Calculated properties

RbSrBiCl$_{6}$ (space group P$\bar{3}$1c, trigonal) by r²SCAN+rVV10 shifted to the HSE06 gap → refractive index at 589 nm (across c) 1.80, refractive index at 589 nm (along c) 1.78
KNa$_{2}$NpF$_{6}$ (space group R3, rhombohedral) by r²SCAN shifted to the HSE06 gap → refractive index at 589 nm (across c) 1.47, refractive index at 589 nm (along c) 1.50
Gd$_{3}$BiO$_{4}$Cl$_{4}$ (space group Amm2, orthorhombic) by r²SCAN shifted to the HSE06 gap → refractive index at 589 nm (along a) 2.11, refractive index at 589 nm (along b) 2.11, refractive index at 589 nm (along c) 2.05
KCuP$_{2}$Se$_{5}$ (space group P2$_{1}$/c, monoclinic) by r²SCAN+rVV10 shifted to the HSE06 gap → refractive index at 589 nm (along b) 2.67, refractive index at 589 nm (at 8° from a) 2.85, refractive index at 589 nm (nearly perpendicular to the ab plane) 2.94
CsMgVO$_{4}$ (space group P2$_{1}$/m, monoclinic) by r²SCAN shifted to the HSE06 gap → refractive index at 589 nm (along b) 1.66, refractive index at 589 nm (along a) 1.72, refractive index at 589 nm (perpendicular to the ab plane) 1.76
AgI2 (space group P-1) by r²SCAN+rVV10 shifted to the HSE06 gap → refractive index at 589 nm (at 50° from b) 4.53, refractive index at 589 nm (at 42° from b) 2.22, refractive index at 589 nm (at 35° from a) 2.42
K2HgGeO4 (space group I-4) by r²SCAN shifted to the HSE06 gap → refractive index at 589 nm (across c) 1.91, refractive index at 589 nm (along c) 1.84
Ag$_{2}$VF$_{6}$ (space group P2$_{1}$/c, monoclinic) by r²SCAN+U shifted to the HSE06 gap → refractive index at 589 nm (along b) 1.74, refractive index at 589 nm (at 62° from a) 1.75, refractive index at 589 nm (at 22° from c) 1.83
SrTa$_{2}$S$_{6}$ (space group C2/m, monoclinic) by r²SCAN+rVV10 shifted to the HSE06 gap → refractive index at 589 nm (nearly perpendicular to the ab plane) 2.95, refractive index at 589 nm (at 9° from a) 3.35, refractive index at 589 nm (along b) 3.38
NaZnUN$_{3}$ (space group P2$_{1}$/m, monoclinic) by r²SCAN shifted to the HSE06 gap → refractive index at 589 nm (at 29° from a) 2.33, refractive index at 589 nm (at 40° from c) 3.01, refractive index at 589 nm (along b) 3.04
Sr$_{6}$Lu$_{2}$Al$_{4}$O$_{15}$ (space group C2, monoclinic) by r²SCAN shifted to the HSE06 gap → refractive index at 589 nm (along b) 1.79, refractive index at 589 nm (at 32° from c) 1.80, refractive index at 589 nm (at 31° from a) 1.81
Li$_{2}$Ca$_{2}$IrO$_{6}$ (space group C2/m, monoclinic) by r²SCAN shifted to the HSE06 gap → refractive index at 589 nm (perpendicular to the ab plane) 2.24, refractive index at 589 nm (along a) 2.31, refractive index at 589 nm (along b) 2.49
Na$_{6}$ZnSn$_{2}$ (space group C2/m, monoclinic) by r²SCAN shifted to the HSE06 gap → refractive index at 589 nm (at 40° from c) 2.90, refractive index at 589 nm (at 32° from a) 2.86, refractive index at 589 nm (along b) 3.52
lead pyrophosphate (Pb$_{2}$P$_{2}$O$_{7}$) (space group P$\bar{1}$, triclinic) by r²SCAN shifted to the HSE06 gap with spin–orbit coupling → refractive index at 589 nm (at 43° from c) 1.94, refractive index at 589 nm (at 16° from b) 1.95, refractive index at 589 nm (at 43° from a) 1.97
LuGa(BO$_{3}$)$_{2}$ (space group R$\bar{3}$, rhombohedral) by r²SCAN shifted to the HSE06 gap → refractive index at 589 nm (across c) 1.83, refractive index at 589 nm (along c) 1.77
RbCeVO$_{5}$ (space group C2/c, monoclinic) by r²SCAN shifted to the HSE06 gap → refractive index at 589 nm (nearly perpendicular to the bc plane) 1.91, refractive index at 589 nm (along b) 1.98, refractive index at 589 nm (at 8° from c) 2.09
K2CuHCl6 (space group P21/c) by r²SCAN+rVV10 shifted to the HSE06 gap → refractive index at 589 nm (nearly perpendicular to the bc plane) 2.46, refractive index at 589 nm (at 5° from c) 2.78, refractive index at 589 nm (along b) 2.99
PbCuSF (space group P4/nmm) by r²SCAN shifted to the HSE06 gap → refractive index at 589 nm (across c) 3.38, refractive index at 589 nm (along c) 2.80
C$_{6}$H$_{12}$N$_{2}$O$_{7}$Te (space group P$\bar{1}$, triclinic) by r²SCAN+rVV10 shifted to the HSE06 gap → refractive index at 589 nm (at 28° from b) 1.57, refractive index at 589 nm (at 39° from c) 1.82, refractive index at 589 nm (at 34° from a) 1.86
RbAg2MnCl8 (space group P-1) by r²SCAN+U+rVV10 shifted to the HSE06 gap → refractive index at 589 nm (at 35° from b) 1.36, refractive index at 589 nm (at 25° from a) 1.98, refractive index at 589 nm (at 17° from c) 2.21
Ca6MnN5 (space group P63/mcm) by r²SCAN shifted to the HSE06 gap → refractive index at 589 nm (across c) 2.44, refractive index at 589 nm (along c) 2.58
Na2CaCoO4 (space group I-4) by r²SCAN+U shifted to the HSE06 gap → refractive index at 589 nm (across c) 2.29, refractive index at 589 nm (along c) 1.79
CsBe2NpCl8 (space group R-3) by r²SCAN+rVV10 shifted to the HSE06 gap → refractive index at 589 nm (across c) 1.72, refractive index at 589 nm (along c) 1.74
In(SeO$_{3}$)F (space group P2$_{1}$/m, monoclinic) by r²SCAN shifted to the HSE06 gap → refractive index at 589 nm (nearly perpendicular to the bc plane) 1.67, refractive index at 589 nm (along b) 1.81, refractive index at 589 nm (at 6° from c) 1.88